DFT results

r²SCAN gives Tl2Ba2O5 (Pnma, no. 62) a shear modulus of 29.5 GPa, an elastic modulus of 78.7 GPa, a Poisson's coefficient ν of 0.33, a calculated density of 7.67 g cm⁻³, a B of 78.7 GPa and a universal anisotropic index of 0.06.
r²SCAN gives Hf27N26 (Fm-3m, no. 225) a shear modulus of 163 GPa and an elastic modulus of 408 GPa.
r²SCAN predicts that Hf6ON2 (P-31m, no. 162) has a shear modulus of 110 GPa and an elastic modulus of 277 GPa.
r²SCAN gives LaMgNi2As2 (P-3m1, no. 164) a shear modulus of 53.9 GPa, an elastic modulus of 139 GPa, a Poisson's coefficient ν of 0.29, a calculated density of 6.88 g cm⁻³, a B of 107 GPa and a universal anisotropic index of 1.1.
r²SCAN predicts that half-Heusler MnPtSn (F-43m) has a shear modulus of 31 GPa and an elastic modulus of 86 GPa.
r²SCAN gives Ir2Pt (P-3m1) a shear modulus of 164 GPa, an elastic modulus of 423 GPa, a Poisson's coefficient ν of 0.29, a calculated density of 22 g cm⁻³, a B of 336 GPa and a universal anisotropic index of 0.20.
r2SCAN+rVV10 predicts that Nb2CSe2 (P-3m1, no. 164) has a shear modulus of 50.1 GPa, an elastic modulus of 122 GPa, a Poisson's coefficient ν of 0.22, a calculated density of 6.80 g cm⁻³ and a B of 57.3 GPa.
r2SCAN+rVV10 predicts that 2H-WSe2 (P63/mmc) has a shear modulus of 38.1 GPa, an elastic modulus of 92.0 GPa, a Poisson's coefficient ν of 0.21, a calculated density of 9.15 g cm⁻³, a B of 39.6 GPa and a universal anisotropic index of 4.5. In experiments on it, the density is 9.2 g/cm³ and the bulk modulus is 72 GPa. In experiments on WSe2 (P63/mmc), the Young's modulus is 258.6 GPa (monolayer).
r2SCAN+rVV10 predicts that CaInBi2 (P4/mmm, no. 123) has a shear modulus of 13.4 GPa, an elastic modulus of 36.7 GPa, a Poisson's coefficient ν of 0.37, a calculated density of 8.24 g cm⁻³, a B of 45.7 GPa and a universal anisotropic index of 0.47.
r²SCAN gives CaRh2Al3 (Cmcm, no. 63) a shear modulus of 42.1 GPa, an elastic modulus of 110 GPa, a Poisson's coefficient ν of 0.31, a calculated density of 5.00 g cm⁻³, a B of 90.5 GPa and a universal anisotropic index of 1.4.
r²SCAN predicts that BaNb2O3(AsO4)2 (R-3m, no. 166) has a shear modulus of 48.0 GPa, an elastic modulus of 120 GPa, a Poisson's coefficient ν of 0.25, a calculated density of 4.33 g cm⁻³, a B of 74.6 GPa and a universal anisotropic index of 0.64.
r²SCAN predicts that CaYAg2 (P4/mmm, no. 123) has a shear modulus of 22.8 GPa, an elastic modulus of 60.2 GPa, a Poisson's coefficient ν of 0.32, a calculated density of 5.93 g cm⁻³, a B of 56.7 GPa and a universal anisotropic index of 0.22.
r²SCAN predicts that HfTi2N3 (Immm, no. 71) has a shear modulus of 180 GPa and an elastic modulus of 444 GPa.
GGA-PBEsol predicts that chalcopyrite CuGaTe2 has a shear modulus of 27 GPa and an elastic modulus of 69 GPa. In the lab, CuGaTe2 (I-42d) shows a Young's modulus of 60.4 GPa (chalcopyrite, ultrasound).
r²SCAN gives AgRhF5 (C2/c, no. 15) a shear modulus of 12.3 GPa, an elastic modulus of 33.0 GPa, a Poisson's coefficient ν of 0.34, a calculated density of 5.20 g cm⁻³, a B of 31.5 GPa and a universal anisotropic index of 8.7.
r²SCAN predicts that Hf6AlSn2 (P-62m, no. 189) has a shear modulus of 65.4 GPa, an elastic modulus of 166 GPa, a Poisson's coefficient ν of 0.27, a calculated density of 11.4 g cm⁻³, a B of 119 GPa and a universal anisotropic index of 0.44.
r²SCAN predicts that TmMg2 Laves phase has a shear modulus of 27.4 GPa, an elastic modulus of 68.9 GPa, a Poisson's coefficient ν of 0.25, a calculated density of 4.79 g cm⁻³, a B of 46.8 GPa and a universal anisotropic index of 0.10.
r²SCAN predicts that La4FeZn (C2/c) has a shear modulus of 12.7 GPa, an elastic modulus of 33.3 GPa, a Poisson's coefficient ν of 0.32, a calculated density of 6.28 g cm⁻³, a B of 29.5 GPa and a universal anisotropic index of 0.74.
r²SCAN predicts that Y2ScIr2 (C2/m) has a shear modulus of 29.5 GPa, an elastic modulus of 81.0 GPa, a Poisson's coefficient ν of 0.37, a calculated density of 9.22 g cm⁻³, a B of 105 GPa and a universal anisotropic index of 0.71.
r²SCAN predicts that Cs2AgSbTe4 (Fddd) has a shear modulus of 5 GPa and an elastic modulus of 12 GPa.
r²SCAN gives ScMg3 (P4/mmm, no. 123) a shear modulus of 23.3 GPa, an elastic modulus of 59.4 GPa, a Poisson's coefficient ν of 0.27, a calculated density of 2.13 g cm⁻³, a B of 43.7 GPa and a universal anisotropic index of 5.1.
r²SCAN predicts that Co3Ni4Pd (C2/m) has a shear modulus of 83.6 GPa, an elastic modulus of 221 GPa, a Poisson's coefficient ν of 0.32, a calculated density of 9.57 g cm⁻³, a B of 203 GPa and a universal anisotropic index of 2.6.
r²SCAN gives ordered ZnGa0.5Al0.5 (Pmma, no. 51) a shear modulus of 25.7 GPa, an elastic modulus of 69.8 GPa, a Poisson's coefficient ν of 0.36, a calculated density of 6.13 g cm⁻³, a B of 82.3 GPa and a universal anisotropic index of 0.62.
r2SCAN+rVV10 gives IrBi3 (Im-3, no. 204) a shear modulus of 47.9 GPa, an elastic modulus of 122 GPa, a Poisson's coefficient ν of 0.27, a calculated density of 12 g cm⁻³, a B of 89.6 GPa and a universal anisotropic index of 0.26.